{"formula": "CoNi3", "sg": "Pmmn", "xc": "r2SCAN meta-GGA", "remark": "metallic, and in good metals electrons carry most of the heat", "bulk-to-shear modulus ratio": 2.59, "longitudinal elastic wave velocity (vl) [km s⁻¹]": 6.04, "shear sound velocity [km s⁻¹]": 3.05, "mean sound speed [km s⁻¹]": 3.42, "Debye temperature [K]": 464, "minimum lattice thermal conductivity [W m-1 K-1]": 1.4}
{"formula": "Al2AsP", "sg": "P-4m2", "xc": "r2SCAN meta-GGA", "bulk-to-shear modulus ratio": 1.72, "longitudinal elastic wave velocity (vl) [km s⁻¹]": 6.94, "shear sound velocity [km s⁻¹]": 3.97, "mean sound speed [km s⁻¹]": 4.41, "Debye temperature [K]": 471, "minimum lattice thermal conductivity [W m-1 K-1]": 1.1}
{"formula": "TiPd2Zn", "sg": "Pmmn", "xc": "r2SCAN meta-GGA", "remark": "metallic, and in good metals electrons carry most of the heat", "bulk-to-shear modulus ratio": 3.17, "longitudinal elastic wave velocity (vl) [km s⁻¹]": 5.11, "shear sound velocity [km s⁻¹]": 2.41, "mean sound speed [km s⁻¹]": 2.71, "Debye temperature [K]": 330, "minimum lattice thermal conductivity [W m-1 K-1]": 0.92}
{"formula": "LaNb4O6", "sg": "P4/mmm", "xc": "r2SCAN meta-GGA", "remark": "metallic, and in good metals electrons carry most of the heat", "bulk-to-shear modulus ratio": 1.89, "longitudinal elastic wave velocity (vl) [km s⁻¹]": 7.17, "shear sound velocity [km s⁻¹]": 3.99, "mean sound speed [km s⁻¹]": 4.44, "Debye temperature [K]": 567, "minimum lattice thermal conductivity [W m-1 K-1]": 1.5}
{"formula": "NaCo2F5", "sg": "Cmcm", "xc": "r2SCAN+U", "bulk-to-shear modulus ratio": 3.20, "longitudinal elastic wave velocity (vl) [km s⁻¹]": 5.26, "shear sound velocity [km s⁻¹]": 2.47, "mean sound speed [km s⁻¹]": 2.78, "Debye temperature [K]": 354, "minimum lattice thermal conductivity [W m-1 K-1]": 1.0}
{"formula": "Y4RhBi", "sg": "P21/m", "xc": "r2SCAN meta-GGA", "remark": "metallic, and in good metals electrons carry most of the heat", "bulk-to-shear modulus ratio": 2.21, "longitudinal elastic wave velocity (vl) [km s⁻¹]": 3.63, "shear sound velocity [km s⁻¹]": 1.93, "mean sound speed [km s⁻¹]": 2.16, "Debye temperature [K]": 211, "minimum lattice thermal conductivity [W m-1 K-1]": 0.45}
{"formula": "MnPdPt4As", "sg": "P4/mmm", "xc": "r2SCAN meta-GGA", "remark": "metallic, and in good metals electrons carry most of the heat", "bulk-to-shear modulus ratio": 2.81, "longitudinal elastic wave velocity (vl) [km s⁻¹]": 4.39, "shear sound velocity [km s⁻¹]": 2.16, "mean sound speed [km s⁻¹]": 2.42, "Debye temperature [K]": 288, "minimum lattice thermal conductivity [W m-1 K-1]": 0.77}
{"formula": "Ta2VPt3", "sg": "Pmma", "xc": "r2SCAN meta-GGA", "remark": "metallic, and in good metals electrons carry most of the heat", "bulk-to-shear modulus ratio": 2.04, "longitudinal elastic wave velocity (vl) [km s⁻¹]": 4.80, "shear sound velocity [km s⁻¹]": 2.61, "mean sound speed [km s⁻¹]": 2.91, "Debye temperature [K]": 347, "minimum lattice thermal conductivity [W m-1 K-1]": 0.89}
{"formula": "La3MgN", "sg": "Cmmm", "xc": "r2SCAN+rVV10", "remark": "metallic, and in good metals electrons carry most of the heat", "bulk-to-shear modulus ratio": 1.75, "longitudinal elastic wave velocity (vl) [km s⁻¹]": 4.03, "shear sound velocity [km s⁻¹]": 2.30, "mean sound speed [km s⁻¹]": 2.55, "Debye temperature [K]": 252, "minimum lattice thermal conductivity [W m-1 K-1]": 0.53}
{"formula": "Ti3VSb2(PO4)6", "sg": "R3", "xc": "r2SCAN+U", "bulk-to-shear modulus ratio": 1.66, "longitudinal elastic wave velocity (vl) [km s⁻¹]": 6.11, "shear sound velocity [km s⁻¹]": 3.53, "mean sound speed [km s⁻¹]": 3.92, "Debye temperature [K]": 492, "minimum lattice thermal conductivity [W m-1 K-1]": 1.3}
{"formula": "Sc2RhCu", "sg": "Pmma", "xc": "r2SCAN meta-GGA", "remark": "metallic, and in good metals electrons carry most of the heat", "bulk-to-shear modulus ratio": 2.34, "longitudinal elastic wave velocity (vl) [km s⁻¹]": 5.40, "shear sound velocity [km s⁻¹]": 2.82, "mean sound speed [km s⁻¹]": 3.15, "Debye temperature [K]": 366, "minimum lattice thermal conductivity [W m-1 K-1]": 0.94}
{"formula": "BaPd(SeO3)2", "sg": "C2/c", "xc": "r2SCAN meta-GGA", "bulk-to-shear modulus ratio": 3.08, "longitudinal elastic wave velocity (vl) [km s⁻¹]": 3.55, "shear sound velocity [km s⁻¹]": 1.69, "mean sound speed [km s⁻¹]": 1.90, "Debye temperature [K]": 219, "minimum lattice thermal conductivity [W m-1 K-1]": 0.58}
{"formula": "GdZnAsO", "sg": "P4/nmm", "xc": "r2SCAN meta-GGA", "bulk-to-shear modulus ratio": 1.99, "longitudinal elastic wave velocity (vl) [km s⁻¹]": 4.27, "shear sound velocity [km s⁻¹]": 2.34, "mean sound speed [km s⁻¹]": 2.61, "Debye temperature [K]": 299, "minimum lattice thermal conductivity [W m-1 K-1]": 0.74}
{"formula": "CaY2In2", "sg": "P4/mbm", "xc": "r2SCAN meta-GGA", "remark": "metallic, and in good metals electrons carry most of the heat", "bulk-to-shear modulus ratio": 1.80, "longitudinal elastic wave velocity (vl) [km s⁻¹]": 4.23, "shear sound velocity [km s⁻¹]": 2.39, "mean sound speed [km s⁻¹]": 2.66, "Debye temperature [K]": 256, "minimum lattice thermal conductivity [W m-1 K-1]": 0.53}
{"formula": "DyTa7O19", "sg": "P-6c2", "xc": "r2SCAN meta-GGA", "bulk-to-shear modulus ratio": 3.49, "longitudinal elastic wave velocity (vl) [km s⁻¹]": 5.68, "shear sound velocity [km s⁻¹]": 2.59, "mean sound speed [km s⁻¹]": 2.92, "Debye temperature [K]": 376, "minimum lattice thermal conductivity [W m-1 K-1]": 1.1}
{"formula": "La2Rh3Si", "sg": "R-3m", "xc": "r2SCAN meta-GGA", "remark": "metallic, and in good metals electrons carry most of the heat", "bulk-to-shear modulus ratio": 3.47, "longitudinal elastic wave velocity (vl) [km s⁻¹]": 4.49, "shear sound velocity [km s⁻¹]": 2.05, "mean sound speed [km s⁻¹]": 2.31, "Debye temperature [K]": 260, "minimum lattice thermal conductivity [W m-1 K-1]": 0.68}